Compound  Space group  Functional  Mean atoms-in-molecules (AIM) basin volume for Tl [Å³]  Mean atoms-in-molecules (AIM) basin volume for Y [Å³]  Mean atoms-in-molecules (AIM) basin volume for Pa [Å³]  Mean atoms-in-molecules (AIM) basin volume for S [Å³]
Tl3Y3PaS8  R-3m  r²SCAN+rVV10  31.0  14.5  19.9  31.2